First-principles data

Within r2SCAN, triclinic Cu3FO3 in P-1 is found to have a mean-field estimate of the ordering temperature of 159 K and a Curie–Weiss temperature of -133 K. Ti5Ga3 in P63/mcm was studied in r2SCAN, where its mean-field estimate of the ordering temperature equals 198 K, its Curie–Weiss temperature equals 198 K and its magnon bandwidth equals 228 meV. monoclinic MnMoSe4 in Cm was studied in r2SCAN, where its mean-field estimate of the ordering temperature equals 776 K, its Curie–Weiss temperature equals -275 K, its magnon bandwidth equals 393 meV, its fastest spin-wave speed equals 76 km/s and its minimum spin-wave velocity equals 26 km/s. cubic AlCrV6 in Pm-3 was studied in r2SCAN, where its mean-field estimate of the ordering temperature equals 841 K, its Curie–Weiss temperature equals 841 K and its magnon bandwidth equals 376 meV. Na2MnN2 in Ibam was studied in r2SCAN, where its mean-field estimate of the ordering temperature equals 1690 K, its Curie–Weiss temperature equals -1970 K, its magnon bandwidth equals 463 meV and its fastest spin-wave speed equals 170 km/s. monoclinic CCr2Ge2Y2 in C2/m was studied in r2SCAN, where its mean-field estimate of the ordering temperature equals 1880 K, its magnon bandwidth equals 649 meV and its fastest spin-wave speed equals 110 km/s. V6MnNi in Pm-3 was studied in r2SCAN, where its mean-field estimate of the ordering temperature equals 234 K and its magnon bandwidth equals 191 meV. Within r2SCAN, Co2VS3 in P21/m is found to have a mean-field estimate of the ordering temperature of 1390 K and a magnon bandwidth of 729 meV.